Computed values

| Compound | Space group | Case | Theory | Remark | Result |
|---|---|---|---|---|---|
| B33 NiTi | Cmcm | -0.5% biaxial strain in the (001) plane | MACE-MPA-0 (machine-learned potential) | without LO-TO splitting | highest-frequency Γ mode without LO–TO splitting 214 1/cm |
| tetragonal Zr3NbAl12 | P4mm | - | r2SCAN | - | ⟨ε2^inter⟩ (800–2500 nm) 26 |